Q: What does r2SCAN give for Ag$_{3}$IBr$_{2}$ in Immm?
A: The volume of the unit cell (12 atoms) is 308.5 Å³ and the volume per atom is 25.71 Å³.

Q: What does EAM (force field) give for Fe$_{3}$CoPd$_{3}$Ni$_{5}$ in Pmm2?
A: The conventional cell volume (Z = 1) is 147.0 Å³ and the volume per atom is 12.25 Å³.